Calculated properties

* tantalum dioxide fluoride (TaO₂F) (space group No. 74), hole-type charge carriers: r2SCAN+SOC thermoelectric power at 300 K and a carrier density of 1e+18 cm⁻³ 700 uV/K, thermoelectric power at 300 K and a carrier density of 1e+19 cm⁻³ 501 uV/K, thermoelectric power at 300 K and a carrier density of 1e+20 cm⁻³ 303 uV/K, thermoelectric power at 300 K and a carrier density of 1e+21 cm⁻³ 113 uV/K
* Y3Cu4As4 (space group Immm): DFT-HSE06 calculated energy gap 0.00 eV
* Ba2CuHgO4 (space group P4/mmm): r2SCAN+U maximum integrated spin magnetization within an atomic sphere 0.56 μB
* LiSc2SnO (space group P4/mmm): DFT-r2SCAN reflectivity for light of wavelength 450 nm 39 %, reflectivity for light of wavelength 550 nm 39 %, reflectivity for light of wavelength 633 nm 40 %, reflectivity for light of wavelength 650 nm 40 %
* LiNa₂AsBr₆ (space group No. 146): r2SCAN+rVV10 electron DOS mass mde 11 m₀, effective conduction band density of states (300 K) 9.2e+20 per cm³, energy offset of the second conduction band from the first 0.01 eV, effective mass (holes) 5.6 m₀, hole density-of-states effective mass 13 m₀, valence band effective density of states Nv at 300 K 1.2e+21 per cm³
* cubic CeO₂(111)/marcasite-type OsSb₂(010) stack: r2SCAN+rVV10 ideal work of separation 0.53 J m⁻², minimum distance across the interface d_min 1.99 Å, interface dipole potential step ΔV -0.06 eV
* RbZn₄B₃O₉ (space group No. 13), Mn replacing Zn (MnZn), site 4g at 0.21 0.33 0.56: r2SCAN with HSE06 band edges zero-phonon energy for electron capture at a centre of charge +1 3.10 eV, Franck–Condon shift for electron capture at charge +1 1.43 eV, average phonon energy ⟨ħω⟩ for electron trapping at a defect of charge +1 84 meV, classical CC-diagram barrier to nonradiative electron trapping by a defect of charge +1 0.49 eV, vertical emission energy for radiative electron capture by the +1 state 1.68 eV, FWHM at 300 K of the luminescence from electron capture by a centre of charge +1 0.85 eV
* TaZn₃N₄ (space group No. 31): DFT-r2SCAN largest site-resolved magnetic moment 0.20 μB, saturation magnetic polarisation Js 0.12 T, absolute spin polarisation at the Fermi level 81 %, ferromagnetic stabilization energy relative to the lowest competing magnetic order 5 meV per magnetic atom